[r2SCAN+rVV10] LiVF3 (space group Fdd2): formation energy = -3.05 eV/atom
[r2SCAN meta-GGA] Cu2SnSiSe4 (space group Ama2): formation energy = -0.23 eV/atom
[r2SCAN meta-GGA] Ti2Mo3 (space group R-3m): formation energy = -0.15 eV/atom
[r2SCAN meta-GGA] Ti2TaO (space group R-3m): formation energy = -1.43 eV/atom
[HSE06 hybrid DFT] lithium metaborate (space group C222): formation energy = -2.40 eV/atom [experimental value: LiBO2 (P21/c): formation enthalpy = -1019.2 kJ/mol (298.15 K)]
[r2SCAN meta-GGA] DyLuS3 (space group R3): formation energy = -2.35 eV/atom
[r2SCAN+U+rVV10] KCrPO4 (space group Fdd2): formation energy = -2.32 eV/atom
[DFT-LDA] InGaN2 (space group R3m): formation energy = -0.42 eV/atom
[r2SCAN+rVV10] WPo3O9 (space group R-3): formation energy = -1.48 eV/atom
[HSE06 hybrid DFT] WMoO6 (space group P2/c): formation energy = -1.99 eV/atom
[vdW-DF-cx] RuIr (space group P-6m2): formation energy = -0.04 eV/atom
[r2SCAN meta-GGA] TlScZrS6 (space group C2/m): formation energy = -1.31 eV/atom
[r2SCAN+rVV10] Ac2TeI2 (space group R-3m): formation energy = -1.68 eV/atom
[HSE06 hybrid DFT] SrGa2O4 (space group I-4): formation energy = -2.26 eV/atom
[r2SCAN+rVV10] PbSnSe2 (space group R3m): formation energy = -0.41 eV/atom
[r2SCAN meta-GGA] La2ZnBi4 (space group P-4m2): formation energy = -0.77 eV/atom